r2SCAN meta-GGA gives Cu₅TeS₂ (space group No. 36) a unit cell volume (Z = 4) of 570.2 Å³. r2SCAN meta-GGA gives cadmium bismuth oxide (Cd₄Bi₂O) (space group No. 139) a unit cell volume (14 atoms) of 333.9 Å³. vdW-DF-cx predicts that intermetallic CuNiZn₂ (space group No. 123) has a cell volume (Z = 1) of 48.16 Å³. PBE0 gives NaIn(TeO₃)₂ (space group No. 61) a unit cell volume of 1215 Å³ and a number of atoms in the cell of 80. r2SCAN meta-GGA predicts that yttrium manganese germanide (YMn₃Ge₂) (space group No. 194) has a conventional cell volume (Z = 2) of 211.9 Å³. DFT (PBEsol) predicts that tantalum niobium silicide (TaNbSi₂) (space group No. 166) has a unit cell volume (hexagonal axes, 12 atoms) of 199.5 Å³ and a volume per atom of 16.62 Å³. PET-OMAD-S (machine-learned potential) gives ScSbS₂ (space group No. 15) a unit cell volume of 367.0 Å³ and a number of atoms in the cell of 16. r2SCAN+U gives manganese oxide (MnO₂) (space group No. 147) a cell volume (21 atoms) of 205.0 Å³. HSE06 hybrid DFT predicts that ZnSnN2 (space group R-3m) has a volume of the unit cell (hexagonal axes) of 133.9 Å³, a number of formula units Z of 3 and a volume per atom of 11.16 Å³. rev-vdW-DF2 gives BiAt₃ (space group No. 148) a unit cell volume (hexagonal axes) of 1091 Å³ and a number of atoms in the cell of 24. DFT (PBEsol) gives α-MnMoO₄ (space group No. 12) a unit cell volume of 654.2 Å³, a number of atoms in the cell of 48 and a volume per atom of 13.63 Å³. r2SCAN+rVV10 predicts that rubidium cadmium bromide (RbCdBr₃) (space group No. 62) has a unit cell volume (20 atoms) of 615.0 Å³. r2SCAN+rVV10 predicts that Ni5V2O10F2 (space group P-1) has a unit cell volume (Z = 1) of 201.0 Å³ and a volume per atom of 10.58 Å³. HSE06 hybrid DFT gives intermetallic TaNbRu₃Co₃ (space group No. 99) a conventional cell volume of 103.7 Å³ and a number of formula units Z of 1. r2SCAN meta-GGA predicts that Zn₄CO (space group No. 1) has a volume of the unit cell (Z = 8) of 640.8 Å³. r2SCANh gives zinc tungsten oxide (Zn₂W₃O₈) (space group No. 160) a volume of the conventional unit cell (hexagonal axes) of 444.6 Å³ and a number of atoms in the cell of 39. DFT (PBEsol) gives BeCdSeTe (space group No. 38) a unit-cell volume of 177.8 Å³ and a number of formula units Z of 2. PET-OMat-S (machine-learned potential) predicts that lithium gallium telluride (LiGaTe₂) (space group No. 156) has a unit cell volume (4 atoms) of 110.7 Å³ and a volume per atom of 27.68 Å³. OFR2 gives Ta2CuCS2 (space group P3m1) a conventional cell volume of 86.77 Å³ and a number of formula units Z of 1. r2SCAN meta-GGA gives intermetallic Sc₃Hf₂Cu₃ (space group No. 71) a volume of the unit cell (Z = 2) of 295.0 Å³. SOGGA gives intermetallic CaNiCu₂ (space group No. 160) a unit cell volume (hexagonal axes, 12 atoms) of 203.6 Å³. PET-MAD-S 1.6 (machine-learned potential) gives Nb2Pd4TlGa (space group Pmmm) a cell volume V (Z = 1) of 132.8 Å³. r2SCAN meta-GGA predicts that thulium aluminum germanide (TmAlGe) (space group No. 63) has a unit cell volume (12 atoms) of 233.5 Å³. HSE06 hybrid DFT predicts that CrTc₂O₂F₇ (space group No. 15) has a unit cell volume (48 atoms) of 638.4 Å³.